DFT results

crystal & space group & method & result \\
\hline
InPt$_{5}$Mn$_{2}$ & #55 & r2SCAN & energy above hull 15 meV/atom; cohesive energy 5.26 eV/atom; states at Fermi level 0.29 per eV per atom; unenhanced Sommerfeld coefficient 5.44 mJ/(mol K²); density 15.96 g/cm³; formation energy with spin-orbit coupling -0.570 eV/atom \\
Fe$_{4}$LaB$_{4}$ & #86 & r2SCAN & energy above hull 69 meV/atom; cohesive energy 5.54 eV/atom; states at Fermi level 0.47 per eV per atom; unenhanced Sommerfeld coefficient 9.99 mJ/(mol K²); density 6.75 g/cm³ \\